Simulation summary

r2SCAN+U+rVV10 predicts that KCu₂TcCl₈ (space group P-1) has a cell volume of 293.4 Å³ and a number of formula units Z of 1.
revPBE+D3(BJ) gives wurtzite ZnO (space group P63mc) a unit-cell volume (Z = 2) of 48.66 Å³.
GFN1-xTB (tight binding) gives wurtzite SiGe a conventional cell volume of 92.64 Å³ and a number of formula units Z of 2.
r²SCAN gives ADP (ADP) (space group I-42d) a volume of the conventional unit cell (48 atoms) of 414.7 Å³.
LDA gives CaIn2As2 (space group R-3m) a conventional cell volume (hexagonal axes, Z = 3) of 380.6 Å³ and a volume per atom of 25.37 Å³.
r2SCAN+SOC predicts that InGa₃P₃Sb (space group R3m) has a unit cell volume (hexagonal axes) of 568.4 Å³ and a number of atoms in the cell of 24.
r2SCAN+U+rVV10 gives CsCuMn₂I₈ (space group P-3) a unit-cell volume of 443.4 Å³, a number of formula units Z of 1 and a volume per atom of 36.95 Å³.
PBEsol predicts that CdRhNiSn (space group F-43m) has a unit-cell volume (16 atoms) of 248.1 Å³.
MS2 gives B2 YIr a volume of the conventional unit cell (Z = 1) of 39.34 Å³.
PBEsol gives Sc2Ti2Cu8InGa3 (space group I4/mmm) a volume of the conventional unit cell of 469.2 Å³ and a number of atoms in the cell of 32.
PBE predicts that Nb₂TiC₃ (space group P-3m1) has a volume of the unit cell of 65.37 Å³, a number of formula units Z of 1 and a volume per atom of 10.89 Å³.
r²SCAN gives Sc₂BeGa (space group Fm-3m) a unit cell volume (16 atoms) of 276.3 Å³.
SG4 gives Rb2BaSiSe4 (space group I-42m) a cell volume V of 572.1 Å³ and a number of atoms in the cell of 16.
PET-OMAD-S (machine-learned potential) gives BaMgS₂ (space group P4/mmm) a volume of the unit cell of 104.7 Å³ and a number of formula units Z of 1.
r2SCAN+D3(BJ)-ATM predicts that KCuO (space group Cmcm) has a cell volume V of 250.0 Å³ and a number of formula units Z of 4.
GFN1-xTB (tight binding) predicts that W₃ZrS₃Se₅ (space group P3m1) has a cell volume (12 atoms) of 230.9 Å³.